r2SCAN meta-GGA predicts that monoclinic La4Cu2In5 (space group P2/m) has a unit cell volume of 299.1 Å³, a number of formula units Z of 1 and a volume per atom of 27.19 Å³.

r2SCAN meta-GGA gives hexagonal Zr2CTe (space group P63/mmc) a unit cell volume of 145.9 Å³, a number of formula units Z of 2 and a volume per atom of 18.24 Å³.